With r2SCAN, we obtain for Li₃OsCl₈ [C222] an energy above the hull (EAH) of 41 meV per atom, an E_coh of 3.24 eV atom⁻¹, a mass density of 2.97 g/cm3 and a formation energy per atom including spin-orbit coupling of -1.305 eV atom⁻¹.

Calculations on SrZn2Sn2 [P21/m] with LDA (remark: doubtful: it includes the strain energy of another functional's geometry) yield a formation energy per atom of -0.4 eV atom⁻¹.

Calculations on W₂Pt₂AlCu [P4mm] (1 + 1 superlattice) with r2SCAN yield an electronic density of states near the Fermi level (within about 0.4 eV) of 0.543 states/eV per atom.

Calculations on Ca₄Bi₂Te [I4̄2d] with r2SCAN with spin–orbit coupling (remark: The undoped crystal's own electrons and holes change the coefficient by 10 μV/K or more up to 10¹⁸ per cm³ at 900 K, and the second set's often at heavier doping and lower temperature too. Those values hang on the gap, and on giving electrons and holes the same relaxation time. r2SCAN usually makes a gap too narrow. HSE06 gives these bands a gap of 1.19 eV) yield a ratio of electrical conductivity to relaxation time at 600 K without doping of 0.00066 ×10¹⁸ per Ω m s and a ratio of electrical conductivity to relaxation time at 900 K without doping of 0.029 ×10¹⁸ per Ω m s.